When AuCoSn2 (P3m1) is calculated with r²SCAN, the conventional cell volume (12 atoms) is 233.3 Å³.

We ran MACE-MPA-0 (machine-learned potential) on RhAsP (P21/c) and found that its conventional cell volume (12 atoms) is 198.4 Å³.

We ran vdW-DF on Cd2SbAsS4Br2 (Cm) and found that its conventional cell volume (Z = 2) is 529.7 Å³.

We ran HSE on intermetallic PtPd₄Bi (No. 12) and found that its conventional cell volume (Z = 2) is 195.8 Å³.

We ran B1WC on intermetallic CaMgIn₂ (No. 225) and found that its conventional cell volume (16 atoms) is 391.0 Å³ and its volume per atom is 24.44 Å³.

We ran r²SCAN on alpha-MgH2 (P42/mnm) and found that its conventional cell volume (6 atoms) is 59.94 Å³.

We ran GGA-PBEsol on antiperovskite Fe₃GaC and found that its conventional cell volume (Z = 1) is 51.44 Å³.

When intermetallic HfFe₄Au (No. 216) is calculated with r²SCAN, the conventional cell volume (24 atoms) is 334.8 Å³.

When intermetallic ScZnNiIn (No. 216) is calculated with DFT-LDA, the conventional cell volume is 245.4 Å³, the number of atoms in the cell is 16 and the volume per atom is 15.34 Å³.

When WMoSi₄ (tungsten molybdenum silicide) (No. 65) is calculated with MACE-MPA-0 (machine-learned potential), the conventional cell volume (12 atoms) is 162.4 Å³.

When CaPdTe (I41md) is calculated with r²SCAN, the conventional cell volume (12 atoms) is 302.5 Å³.

When hafnium(IV) nitride (Hf₃N₄) (No. 12) is calculated with r²SCAN, the conventional cell volume is 333.8 Å³ and the number of atoms in the cell is 28.